[r2SCAN] tilasite (AsCaFMgO₄), (111̄) surface, terminated by F over Mg, from the bulk band edges: conduction band minimum below the vacuum level = 2.22 eV
[r2SCAN] AlGa₂N₃(110) in C222₁, no. 20, 12.7 Å thick film: specific surface energy = 3.69 J/m²